DFT results

With r²SCAN, we obtain for Mn4P3 in C2/m, #12 (at 12 GPa) a longest Mn–X distance (X = first-shell neighbor) of 2.534 Å and a ΔV/V0 of -12.03 %.